| Formula | Space group | Functional | Result |
|---|---|---|---|
| LaEuAl3O7 | P21 | r²SCAN | energy above the convex hull 0.0 meV per atom; E_coh 6.49 eV per atom; D_calc 4.94 g/cm³ |
| BaF6HgMg | Imma | r²SCAN | energy above the convex hull 38 meV per atom; E_coh 4.24 eV per atom; D_calc 6.01 g/cm³; formation energy per atom including spin-orbit coupling -3.174 eV per atom |